crystal	symmetry	functional	plasma energy [eV]	r.m.s. Fermi speed [×10⁵ m/s]	resistivity–mean free path product (ρλ) [×10⁻¹⁶ Ω m²]	min. plasma freq. [eV]	maximum plasma frequency [eV]	ρλ product along the best axis [×10⁻¹⁶ Ω m²]
Ce3PrNd2N6	C2/m	r²SCAN	2.40	2.66	26.6	1.91	2.63	22.7